DFT results

Crystal; Symmetry; Method; Lowest zone-center optical phonon frequency (negative if imaginary) [1/cm]
β-Nb2C; -; r2SCAN; 142.8
tetragonal BaAl2S4; I422; HSE06; 47.79